1. AlPt5Sn (space group P4/mmm, tetragonal), neutral H at an interstitial site (H_i), 28-atom supercell, referenced to the pure elements: r²SCAN+SOC (remark: doubtful: it includes the strain energy of another functional's geometry) formation energy 0.05 eV
2. MgScPtCu (space group F-43m), neutral Pt-on-Mg antisite, 32-atom cell, from the pure elements: HSE06 (remark: doubtful: it includes the strain energy of another functional's geometry) formation energy -0.21 eV
3. Al2GaInP4 (space group I-4, tetragonal), neutral native In interstitial (In_i), 32-atom supercell, referenced to the pure elements: LDA (remark: doubtful: it includes the strain energy of another functional's geometry) formation energy 4.08 eV
4. Ca2Cu3InGa4 (space group P-4m2), neutral Ga-on-Ca antisite, 30-atom cell, from the pure elements: PET-MAD-S 1.6 (machine-learned potential) formation energy 2.27 eV
5. Au7Ca (space group Fm-3m, cubic), neutral native Au interstitial (Au_i), Ca-rich case, periodic cell with 32 atoms: TPSS (remark: doubtful: it includes the strain energy of another functional's geometry) formation energy 2.19 eV
6. Ge2Ru2Yb (space group I4/mmm, tetragonal), neutral Ge-on-Ru antisite (Ge_Ru), 25-atom supercell, referenced to the pure elements: AM05 (remark: doubtful: it includes the strain energy of another functional's geometry) formation energy 1.36 eV
7. Ti8Ta2C5 (space group P-1), neutral Ta vacancy, 30-atom cell, from the pure elements: PET-MAD-S 1.6 (machine-learned potential) (remark: doubtful) formation energy 4.68 eV
8. PdSeO3, neutral Pd vacancy in a sheet, 40-atom cell, from the pure elements: BLYP (remark: doubtful: it includes the strain energy of another functional's geometry) formation energy 1.68 eV
9. AcAl3O7Sr (space group Cmm2, orthorhombic), neutral vacancy on the O sublattice (V_O), 2a site (0, 0, 0.66), O-rich conditions: r²SCAN formation energy 6.41 eV
10. InLa3Te6 (space group Cmc21, orthorhombic), neutral vacancy on the In sublattice (V_In), In-rich conditions: r²SCAN formation energy 3.22 eV
11. S6TeZn7 (space group R3m, rhombohedral), neutral Te-on-Zn antisite (Te_Zn) (site 2 of 7), 42-atom supercell, referenced to the pure elements: BEEF-vdW (remark: doubtful: it includes the strain energy of another functional's geometry) formation energy 4.16 eV
12. C3O2Zr6 (space group C2/m, monoclinic), neutral vacancy on the C sublattice (V_C) (site 1 of 2), 33-atom supercell, referenced to the pure elements: PBEsol formation energy 2.79 eV